Computed values

GeSi6C6Sn (space group Cm), neutral Si vacancy (site 4 of 6), 42-atom cell
functional: r²SCAN+SOC
near-Fermi-level density of states (DOS, window half-width ≈ 0.4 eV): 0.182 states/eV per atom